First-principles data

Compound; Space group; System; Functional; Remark; Result; experiment
Tl3Nd2NpS6; C2/m; -; r²SCAN+rVV10 shifted to the HSE06 gap; -; "refractive index n (λ → ∞) 2.59; ε_inf 6.70; RI at 589 nm 2.86; long-wavelength Δn 0.075; optical birefringence at 589 nm 0.243; energy at which direct absorption first reaches 1 per micrometre 2.35 eV"; -
monteponite (CdO); -; -; HSE06+D3; -; computed lowest direct bandgap 2.47 eV; smallest direct gap = 2.22 eV (polycrystal, optical, degenerate n-type, annealed at 800 C, Burstein shifted, photocurrent spectroscopy)
Fm-3m CaF2(110) on P-4m2 AlGaAs2(100) [zincblende (110)]; -; -; r²SCAN+rVV10; -; "W_sep 1.21 J m⁻²; shortest interfacial contact distance 1.81 Å; interfacial dipole shift -2.59 eV"; -
Rb2TeS2; Cmc21; +1% biaxial strain in the (001) plane; PBEsol; -; min. optical phonon freq. at Γ (imag. as negative) 46.83 1/cm; -
La4MnSi3O13; P63; -; r²SCAN+U; -; saturation magnetic polarisation J_s 0.21 T; -
BaZn2GaSi; I4mm; -; r2SCAN; -; "barium electric field gradient (V_zz) 4.88 ×10²¹ V/m²; (V_xx − V_yy)/V_zz at the Ba site 0.00; absolute value of eQV_zz/h at the barium nucleus 27.9 MHz; highest-frequency Ba NQR line 13.9 MHz; zinc electric field gradient (V_zz) -3.26 ×10²¹ V/m²; (V_xx − V_yy)/V_zz at the Zn site 0.39"; -
MnRh5Al4; P4/mmm; -; r2SCAN; -; total magnetic moment per atom 0.5 μB per atom; -
Na3AlSiO4(CO3); P21/m; -; HSE06; -; heat of formation -2.3 eV per atom; -
W2N; P63/mmc; at 600 K; r2SCAN; "metallic, and in good metals electrons carry most of the heat; by r2SCAN, their part is 33 W/(m K) at 300 K; the lattice part leaves out scattering by electrons, so may be too high"; "κ_L 57 W/m-K; κ_lat without phonon-isotope scattering 64 W/m-K; κ_lat (grain size 100 nm) 33 W/m-K; lattice component of thermal diffusivity 17 mm²/s; C_V 3.25 MJ/(m³ K); C_v-weighted anharmonic phonon linewidth as % of frequency 0.43"; -
NpCuAs2; P4/nmm; -; r2SCAN; -; "occupied As 4s band center relative to the Fermi level -11.09 eV; number of 4p electrons per arsenic atom in filled states 3.5; occupied As 4p band center relative to the Fermi level -3.32 eV"; -
Sb2(SO4)3; P21/c; interstitial H; HSE06; further charges may be stable; "transition level (-/+) above E_v 3.57 eV; transition level (-/+) below E_c 2.01 eV"; -
Sr2(Se2O5)(SeO3); P-1; -; r2SCAN; -; mean atomic volume 17 Å^3/atom; -
W2NiP3; C2/m; (100) surface, 6.1 Å film; HSE06; -; electronic density of states near the Fermi level (within about 0.2 eV) 0.493 states/eV per atom; -
PbHSe; P21/c; -; r²SCAN shifted to the HSE06 gap + SOC; -; "refractive index n (λ → ∞) 3.31; ε_inf 11.0; RI at 589 nm 4.29; long-wavelength Δn 1.209; optical birefringence at 589 nm 2.444; energy at which direct absorption first reaches 1 per micrometre 1.34 eV"; -
Li2Y2SiS6; Cc; -; SOGGA; doubtful; direction-averaged hole mass m_h (harmonic mean) 1.203 m_e; -
ZnAlPSe; R3m; -; HSE06; -; "computed lowest direct bandgap 3.067 eV; direction-averaged hole mass m_h (harmonic mean) 0.324 m_e"; -